Calculated properties

Calculations on KNbF6 (P42/mcm) with r2SCAN (remark: has imaginary modes; without LO-TO splitting) yield an ω_max(Γ) of 688 cm⁻¹.